Within r2SCAN+rVV10, Ba3WN3 [P63/m] is found to have an electron count per formula unit in the interstitial region of 0.20.
rhombohedral GaZnBa2 [R3m] was studied in r2SCAN+rVV10, where its electron count per formula unit in the interstitial region equals 0.18.
CoBe4Ga [F-43m] was studied in r²SCAN, where its electron count per formula unit in the interstitial region equals 4.07.
Within r2SCAN+rVV10, monoclinic CrBa5N5 [C2/m] is found to have an electron count per formula unit in the interstitial region of 0.29.
orthorhombic Sc9Te2 [Cmc21] was studied in r²SCAN, where its electron count per formula unit in the interstitial region equals 0.36.
monoclinic MgSr6Ba3 [P21/m] was studied in r²SCAN, where its electron count per formula unit in the interstitial region equals 0.36.
Sc12Ni6Sn [Im-3] was studied in r²SCAN, where its electron count per formula unit in the interstitial region equals 0.93.
cubic Ca6Si2O [Fm-3m] was studied in r²SCAN, where its electron count per formula unit in the interstitial region equals 0.98.
tetragonal Ca2Sr [I4/mmm] was studied in r²SCAN, where its electron count per formula unit in the interstitial region equals 0.07.
orthorhombic Ba4AsS2 [Cmcm] was studied in r2SCAN+rVV10, where its electron count per formula unit in the interstitial region equals 0.16.
monoclinic Rb6I2BrCl2 [C2/m] was studied in r2SCAN+rVV10, where its electron count per formula unit in the interstitial region equals 0.48.
La4Y15Sc [P4/mmm] was studied in r²SCAN, where its electron count per formula unit in the interstitial region equals 0.07.
Within r²SCAN, orthorhombic ZnMgY3 [Cmcm] is found to have an electron count per formula unit in the interstitial region of 0.15.